Compound  Space group  Functional  Result
PbCaZr2O6  I-42m, no. 121  DFT (r2SCAN)  conventional cell volume (20 atoms) 272.9 Å³
NaLuS2  R-3m, no. 166  revPBE+D3  conventional cell volume (hexagonal axes) 248.6 Å³; number of atoms in the cell 12; volume per atom 20.72 Å³
La2AgSi  P21/m, no. 11  DFT (r2SCAN)  conventional cell volume 222.6 Å³; number of formula units Z 2
SrCu2Sn2  C2/m  DFT-PBEsol  conventional cell volume 217.4 Å³; number of formula units Z 2
LaBiOSe2  P4/nmm, no. 129  rev-vdW-DF2  conventional cell volume 251.0 Å³; number of formula units Z 2
TiMoRu3Ir3  P4mm, no. 99  DFT (LDA)  conventional cell volume (Z = 1) 110.3 Å³
Cs2HgP4O12  I-4, no. 82  r2SCAN+rVV10  conventional cell volume (38 atoms) 598.5 Å³; volume per atom 15.75 Å³
paraelectric LiNbO3  R-3c, no. 167  r2SCAN+SOC  conventional cell volume (hexagonal axes) 318.6 Å³; number of formula units Z 6; volume per atom 10.62 Å³
InAl2BP4  Imm2, no. 44  DFT-PBEsol  conventional cell volume 306.7 Å³; number of atoms in the cell 16; volume per atom 19.17 Å³
Mn4Ni15Pd  P4/mmm  DFT (r2SCAN)  conventional cell volume 226.0 Å³; number of atoms in the cell 20
MnPtNi6  P4/mmm, no. 123  PET-OMat-S (machine-learned potential)  conventional cell volume (Z = 1) 93.62 Å³
CsRbCa2Bi2  P4mm, no. 99  DFT (r2SCAN)  conventional cell volume (6 atoms) 267.1 Å³